Simulation summary

| Crystal | Space group | Method | Result |
|---|---|---|---|
| CaAgAsS4 | C2, No. 5 | HSE06 | volumetric mass density 3.113 g/cm³; avg. NN distance rNN 2.305 Å; lattice constant a 9.248 Å; length of lattice vector b 25.37 Å; unit-cell edge length c 6.556 Å; angle β between the conventional lattice vectors a and c 133.1 deg |
| LiMg6 | P63/m, No. 176 | r²SCAN | volumetric mass density 1.64 g/cm³; energy above the convex hull of competing phases 3 meV/atom; E_coh per atom 1.71 eV/atom; total DOS at the Fermi energy 0.31 per eV per atom |